Compound & Space group & Case & Theory & Result \\
\hline
VSbP2O8 & P2_1/m & calculated at 300 K & r2SCAN+U & lattice contribution to the thermal conductivity along a within one grain of size 100 nm 2.3 W/(m K); b-axis lattice thermal conductivity of a single 100 nm grain 2.9 W/(m K); intragrain lattice thermal conductivity along c for a grain size of 100 nm 2.8 W/(m K) \\
InSbS & C2/m & calculated at 600 K & r2SCAN+rVV10 & lattice contribution to the thermal conductivity along a within one grain of size 100 nm 0.61 W/(m K); b-axis lattice thermal conductivity of a single 100 nm grain 3.3 W/(m K); intragrain lattice thermal conductivity along c for a grain size of 100 nm 0.96 W/(m K) \\
strontium tin phosphide Sr5Sn2P6 & Pbam & calculated at 300 K & r2SCAN+rVV10 & lattice contribution to the thermal conductivity along a within one grain of size 100 nm 1.5 W/(m K); b-axis lattice thermal conductivity of a single 100 nm grain 1.5 W/(m K); intragrain lattice thermal conductivity along c for a grain size of 100 nm 3.4 W/(m K) \\
strontium cobalt fluoride SrCo2F6 & P-31m & calculated at 300 K & r2SCAN+U & lattice contribution to the thermal conductivity along a within one grain of size 100 nm 3.0 W/(m K); b-axis lattice thermal conductivity of a single 100 nm grain 3.0 W/(m K); intragrain lattice thermal conductivity along c for a grain size of 100 nm 2.5 W/(m K) \\
calcium hafnium tin oxide Ca2HfSnO6 & P2_1/c & calculated at 300 K & r2SCAN & lattice contribution to the thermal conductivity along a within one grain of size 100 nm 4.0 W/(m K); b-axis lattice thermal conductivity of a single 100 nm grain 3.8 W/(m K); intragrain lattice thermal conductivity along c for a grain size of 100 nm 4.0 W/(m K) \\
MgCaSrSbAs & Cmc2_1 & calculated at 300 K & r2SCAN+rVV10 & lattice contribution to the thermal conductivity along a within one grain of size 100 nm 2.1 W/(m K); b-axis lattice thermal conductivity of a single 100 nm grain 1.2 W/(m K); intragrain lattice thermal conductivity along c for a grain size of 100 nm 1.7 W/(m K) \\
Pr2SiO4Te & Pbcm & at 300 K & r2SCAN & lattice contribution to the thermal conductivity along a within one grain of size 100 nm 2.3 W/(m K); b-axis lattice thermal conductivity of a single 100 nm grain 2.4 W/(m K); intragrain lattice thermal conductivity along c for a grain size of 100 nm 1.8 W/(m K) \\
zinc manganese telluride ZnMnTe2 & P-4m2 & calculated at 300 K & r2SCAN+rVV10 & lattice contribution to the thermal conductivity along a within one grain of size 100 nm 4.4 W/(m K); b-axis lattice thermal conductivity of a single 100 nm grain 4.4 W/(m K); intragrain lattice thermal conductivity along c for a grain size of 100 nm 3.7 W/(m K) \\
caesium iodate (CsIO3) & Pmn2_1 & calculated at 300 K & r2SCAN & lattice contribution to the thermal conductivity along a within one grain of size 100 nm 0.87 W/(m K); b-axis lattice thermal conductivity of a single 100 nm grain 0.82 W/(m K); intragrain lattice thermal conductivity along c for a grain size of 100 nm 0.71 W/(m K) \\
ordered Ba0.2Ca0.8Se & C2/m & calculated at 300 K & r2SCAN+rVV10 & lattice contribution to the thermal conductivity along a within one grain of size 100 nm 2.7 W/(m K); b-axis lattice thermal conductivity of a single 100 nm grain 3.6 W/(m K); intragrain lattice thermal conductivity along c for a grain size of 100 nm 2.5 W/(m K) \\
monoclinic double perovskite strontium cobalt tungstate & - & calculated at 600 K & r2SCAN+U & lattice contribution to the thermal conductivity along a within one grain of size 100 nm 1.8 W/(m K); b-axis lattice thermal conductivity of a single 100 nm grain 1.7 W/(m K); intragrain lattice thermal conductivity along c for a grain size of 100 nm 1.8 W/(m K) \\
strontium cobalt ruthenium oxide Sr6CoRu2O12 & C2/m & calculated at 300 K & r2SCAN+U & lattice contribution to the thermal conductivity along a within one grain of size 100 nm 2.2 W/(m K); b-axis lattice thermal conductivity of a single 100 nm grain 2.7 W/(m K); intragrain lattice thermal conductivity along c for a grain size of 100 nm 2.2 W/(m K) \\
RbMoS2O8 & P-3 & calculated at 300 K & r2SCAN+U & intragrain lattice thermal conductivity along c for a grain size of 100 nm 0.52 W/(m K) \\
Hg-1223 (Hg1223) & - & calculated at 600 K & r2SCAN & lattice contribution to the thermal conductivity along a within one grain of size 100 nm 2.3 W/(m K); b-axis lattice thermal conductivity of a single 100 nm grain 2.3 W/(m K); intragrain lattice thermal conductivity along c for a grain size of 100 nm 0.85 W/(m K) \\
Sr2CrN3 & P-1 & at 600 K & r2SCAN & lattice contribution to the thermal conductivity along a within one grain of size 100 nm 1.4 W/(m K); b-axis lattice thermal conductivity of a single 100 nm grain 1.9 W/(m K); intragrain lattice thermal conductivity along c for a grain size of 100 nm 2.1 W/(m K) \\
Li2GeO3 & Cmc21 & at 300 K & r2SCAN & lattice contribution to the thermal conductivity along a within one grain of size 100 nm 5.6 W/(m K); b-axis lattice thermal conductivity of a single 100 nm grain 7.1 W/(m K); intragrain lattice thermal conductivity along c for a grain size of 100 nm 11 W/(m K) \\